DFT results

Task: estimate the DFT (r2SCAN) result for the Mössbauer hyperfine parameters of 119Sn in Sr6Sn5N2 (No. 59).
Answer: mean IS (vs. CaSnO3 or SnO2) 1.96 mm/s

Q: What does r²SCAN+rVV10 give for an Al(100) (Fm-3m)/TbZn(100) (Pm-3m) junction?
A: The work per unit area to separate the interface into two free surfaces is 2.44 J m⁻², the minimum atom–atom distance between film and substrate is 2.87 Å and the contact potential difference V_CPD is 1.12 eV.

Task: estimate the DFT (r2SCAN) result for La3Fe2Ge7 (Cmmm).
Answer: volume per atom 20.7 A^3/atom

Q: What does DFT (r2SCAN) give for Li3Cr2US6 (No. 12)?
A: The total magnetic moment per atom is 0.75 μB/atom.

Q: What does hybrid DFT (HSE06) give for HfCr2SiC4 (No. 156) (remark: without LO-TO splitting)?
A: The highest Γ-point phonon frequency is 745 1/cm.

Q: What does r²SCAN+U give for the (010) surface of SrMg2NiF8 (Cmmm) (ending in F over F and SrMg2NiF4, from the bulk band edges)?
A: The surface EA is 2.59 eV.

Q: What does DFT (r2SCAN) give for TaMn (No. 221)?
A: The compression modulus is 254 GPa.

Task: estimate the DFT (r2SCAN) result for PdPt2Be3 (P-3m1).
Answer: Im ε_inter at ħω = 0.5 eV 53, Im ε_inter at ħω = 0.75 eV 26, Im ε_inter at ħω = 1 eV 18, Im ε_inter at ħω = 1.25 eV 14, Im ε_inter at ħω = 1.5 eV 14 and Im ε_inter at ħω = 2 eV 12

Task: estimate the r²SCAN+rVV10 result for Cs3Pr2HoSe6 (No. 12).
Answer: mean Bader atomic volume of cesium 37.8 Å^3, mean Bader atomic volume of praseodymium 21.0 Å^3, mean Bader atomic volume of holmium 16.5 Å^3 and mean Bader atomic volume of selenium 38.7 Å^3

Task: estimate the hybrid DFT (HSE06) result for Ca2Mg2As2O (No. 139).
Answer: formation enthalpy -1.64 eV atom⁻¹

Q: What does DFT-PBEsol give for In6P4AsSb (P3m1)?
A: The volume per atom is 27.1 A^3/atom.

Q: What does DFT (r2SCAN) give for Na4MnIn3Se8 (No. 166)?
A: The volume per atom is 23.5 A^3/atom.